Calculated properties

| compound | symmetry | theory | unit cell volume [Å³] | number of formula units Z |
|---|---|---|---|---|
| zinc blende germanium carbide | F4̄3m, cubic | WC | 97.27 | 4 |